First-principles data

According to r2SCAN meta-GGA, Li₃Nb₆O₁₁ (space group #164) has a plasma frequency of 0.24 eV, a root mean square (RMS) electron velocity on the Fermi surface of 1.08 ×10⁵ m/s and a spin polarization of the current of -100 %. According to r2SCAN meta-GGA, Ca4Au3Ge (space group Pmm2) has a plasma frequency of 3.54 eV, a root mean square (RMS) electron velocity on the Fermi surface of 5.01 ×10⁵ m/s, a product of electrical resistivity ρ and carrier mean free path λ of 21.4 ×10⁻¹⁶ Ω m², a plasma frequency along the direction where it is lowest of 2.43 eV, a max. plasma freq. of 4.53 eV and a ρλ product along the best axis of 13.2 ×10⁻¹⁶ Ω m². According to r2SCAN meta-GGA, Y₄InSnN₂ (space group #187) has a plasma frequency of 3.77 eV, a root mean square (RMS) electron velocity on the Fermi surface of 5.12 ×10⁵ m/s, a product of electrical resistivity ρ and carrier mean free path λ of 18.7 ×10⁻¹⁶ Ω m², a plasma frequency along the direction where it is lowest of 1.18 eV, a max. plasma freq. of 4.54 eV and a ρλ product along the best axis of 13.1 ×10⁻¹⁶ Ω m². According to r2SCAN meta-GGA, Y6CSe5 (space group C2/m) has a plasma frequency of 3.65 eV, a root mean square (RMS) electron velocity on the Fermi surface of 5.38 ×10⁵ m/s, a product of electrical resistivity ρ and carrier mean free path λ of 20.6 ×10⁻¹⁶ Ω m², a plasma frequency along the direction where it is lowest of 3.49 eV, a max. plasma freq. of 3.77 eV and a ρλ product along the best axis of 19.8 ×10⁻¹⁶ Ω m².